Computed values

At the r²SCAN level, orthorhombic Li₄PbO₄ (space group Cmcm, #63) shows a volume of the unit cell of 393.1 Å³ and a number of formula units Z of 4. According to HSE12s, tetragonal CaNiAuSi₂ (space group I4̄m2, #119) has a volume of the conventional unit cell (Z = 2) of 170.0 Å³ and a volume per atom of 17.00 Å³.